When HfV6Sn6 (P6/mmm) is calculated with r2SCAN, the E_hull is 0.0 meV atom⁻¹, the cohesive energy is 4.35 eV/atom, the total density of states (TDOS) at E_F is 0.41 per eV per atom, the γ_band is 12.5 mJ/(mol K²), the theoretical density is 8.41 g cm⁻³ and the formation energy E_f calculated with spin–orbit coupling (SOC) is -0.201 eV/atom.
We ran r2SCAN on WCr2B4 (Immm) and found that its E_hull is 41 meV atom⁻¹, its cohesive energy is 6.03 eV/atom, its total density of states (TDOS) at E_F is 0.29 per eV per atom, its γ_band is 4.83 mJ/(mol K²), its theoretical density is 9.00 g cm⁻³ and its formation energy E_f calculated with spin–orbit coupling (SOC) is -0.348 eV/atom.
When Au2Sb2Te (Cmc21) is calculated with r²SCAN+rVV10, the E_hull is 99 meV atom⁻¹, the cohesive energy is 3.13 eV/atom, the total density of states (TDOS) at E_F is 0.52 per eV per atom, the γ_band is 6.10 mJ/(mol K²), the theoretical density is 10 g cm⁻³ and the formation energy E_f calculated with spin–orbit coupling (SOC) is 0.007 eV/atom.
We ran r2SCAN on BaCu6Te6S (P2) and found that its E_hull is 21 meV atom⁻¹, its cohesive energy is 3.40 eV/atom, its total density of states (TDOS) at E_F is 0.03 per eV per atom, its γ_band is 1.1 mJ/(mol K²), its theoretical density is 6.56 g cm⁻³ and its formation energy E_f calculated with spin–orbit coupling (SOC) is -0.399 eV/atom.
We ran r2SCAN on Tl3Cu2HgF9 (P-3m1) and found that its E_hull is 32 meV atom⁻¹, its cohesive energy is 3.32 eV/atom, its total density of states (TDOS) at E_F is 0.13 per eV per atom, its γ_band is 4.7 mJ/(mol K²), its theoretical density is 8.19 g cm⁻³ and its formation energy E_f calculated with spin–orbit coupling (SOC) is -1.783 eV/atom.
We ran r2SCAN on FePd2Zn (P4/mmm) and found that its E_hull is 26 meV atom⁻¹, its cohesive energy is 3.92 eV/atom, its total density of states (TDOS) at E_F is 0.45 per eV per atom, its γ_band is 4.24 mJ/(mol K²) and its theoretical density is 10.02 g cm⁻³.
We ran r²SCAN+U on MgV6O15 (Cm) and found that its E_hull is 44 meV atom⁻¹, its total density of states (TDOS) at E_F is 0.05 per eV per atom, its γ_band is 2.6 mJ/(mol K²) and its theoretical density is 3.52 g cm⁻³.
We ran r2SCAN on YPd4P2 (Cmmm) and found that its E_hull is 40 meV atom⁻¹, its cohesive energy is 4.78 eV/atom, its total density of states (TDOS) at E_F is 0.36 per eV per atom, its γ_band is 6.02 mJ/(mol K²) and its theoretical density is 8.56 g cm⁻³.